DFT results

Within r2SCAN with HSE06 band edges, As at the P position in Ca$_3$Ge$_2$P$_4$ (P2$_1$/c, monoclinic) (4e position (0.49, 0.2, 0.77), grown under conditions most conducive to this defect) is found to have a formation energy with the Fermi level at midgap of 0.03 eV.
Within r2SCAN+rVV10, Tl$_4$Ce$_3$InSe$_8$ (R-3m, rhombohedral) is found to have an average Bader charge of Tl of 0.55 e, an average Bader charge of Ce of 1.80 e, an average Bader charge of In of 1.20 e and an average Bader charge of Se of -1.10 e.
Within DFT (r2SCAN), neutral antisite In on the Ga sublattice (site 2 of 7) in ordered In$_{0.125}$Ga$_{0.875}$As (Pm, monoclinic) (32-atom simulation cell) is found to have a calculated largest energy gap near the Fermi level of 0.682 eV and a calculated gap between the highest occupied and lowest unoccupied levels of 0.682 eV.
Within r2SCAN with HSE06 band edges, a native Sn interstitial in MgSnN$_2$ (I-42d, tetragonal) (remark: further charges may be stable) is found to have a double donor level (1+/2+) above E$_v$ of 2.07 eV and a double donor level (1+/2+) below E$_c$ of 0.11 eV.
Zn at the Li position in Li$_2$O (Pnma, orthorhombic) (4c (0.14, 0.25, 0.58)) was studied in r2SCAN with HSE06 band edges, where its zero-phonon transition energy for hole capture by the q = -1 defect equals 4.75 eV, its relaxation energy for hole capture in charge state -1 equals 1.63 eV, its mean phonon energy E$_{ph}$ for capture of a hole by the -1 charge state equals 60 meV, its lower-bound Huang-Rhys factor for capture of a hole by the defect with charge -1 equals 26.9, its classical energy barrier for hole capture by multiphonon emission at charge -1 equals 1.50 eV and its PL peak position for radiative hole capture by the -1 charge state equals 3.12 eV.
Within r2SCAN+U, Cu$_2$NiO$_3$ (Pmmn, orthorhombic) is found to have a u$_{rms}$(O) along a at 298 K of 0.071 angstrom, a u$_{rms}$(O) along b at 298 K of 0.078 angstrom and an rms thermal displacement of O atoms parallel to c at 298 K of 0.088 angstrom.
Mg$_3$BN$_3$ (P6$_3$/mmc, hexagonal) was studied in DFT (r2SCAN), where its elastic shear modulus equals 41 GPa and its modulus of elasticity equals 110 GPa.
Zr3Nb2MoN6 (P3m1) was studied in MACE-MPA-0 (machine-learned potential), where its lowest optical phonon frequency at Γ (imaginary shown as negative) equals 45.17 cm^-1.
Within DFT (r2SCAN), SrMnNiP$_2$ (I-4m2, tetragonal) is found to have a volume-normalised absorption cross-section of a small spherical particle in water over 400–700 nm of 20 μm²/μm³ and a volume-normalised absorption cross-section of a small spherical particle in water over 700–1350 nm of 11 μm²/μm³.
Within DFT (r2SCAN), La$_2$Bi$_2$OS$_4$F (P-4m2, tetragonal) is found to have a minimum La–F interatomic distance of 2.48 angstrom, a minimum La–O interatomic distance of 2.48 angstrom and a minimum Bi–S interatomic distance of 2.62 angstrom.
Within r2SCAN + spin-orbit coupling, Ag$_2$CdSnS$_4$ (Pm, monoclinic) (remark: The undoped crystal's own electrons and holes change the coefficient by 10 μV/K or more up to 10²⁰ per cm³ at 300 K, up to 10²⁰ at 600 K and up to 10²⁰ at 900 K, and the second set's often at heavier doping and lower temperature too. Those values, of which some even have their sign reversed, hang on the gap, and on giving electrons and holes the same relaxation time. r2SCAN can close a real gap. HSE06 gives these bands a gap of 0.41 eV) is found to have an intrinsic electrical conductivity in the most conductive direction divided by the relaxation time at 300 K of 2.1 ×10¹⁸ per Ω m s, an intrinsic electrical conductivity in the most conductive direction divided by the relaxation time at 600 K of 4.4 ×10¹⁸ per Ω m s, an intrinsic electrical conductivity in the most conductive direction divided by the relaxation time at 900 K of 7.9 ×10¹⁸ per Ω m s, a σ/τ (no doping, second principal direction, T = 300 K) of 0.91 ×10¹⁸ per Ω m s, a σ/τ (no doping, second principal direction, T = 600 K) of 2.2 ×10¹⁸ per Ω m s and a σ/τ (no doping, second principal direction, T = 900 K) of 3.6 ×10¹⁸ per Ω m s.
Within DFT (r2SCAN), Y$_4$RhCu$_2$Zn (R-3m, rhombohedral) is found to have an average Bader charge of Y of 1.53 e, an average Bader charge of Rh of -2.15 e, an average Bader charge of Cu of -1.31 e and an average Bader charge of Zn of -1.34 e.